With DFT-r2SCAN, we obtain for Sc3AlN (Pm-3m) a plasma frequency anisotropy ωp,mid/ωp,max along the principal axes of 1.
With DFT-r2SCAN, we obtain for Pb3MgLi2 (P4/mmm) a plasma frequency anisotropy ωp,mid/ωp,max along the principal axes of 1.
Calculations on NaBi (P4/mmm) with DFT-r2SCAN yield a plasma frequency anisotropy ωp,mid/ωp,max along the principal axes of 1.
With r²SCAN+rVV10, we obtain for Bi3Na2K (Pmmm) a plasma frequency anisotropy ωp,mid/ωp,max along the principal axes of 0.56.
With DFT-r2SCAN, we obtain for Li2Sb (Fm-3m) a plasma frequency anisotropy ωp,mid/ωp,max along the principal axes of 1.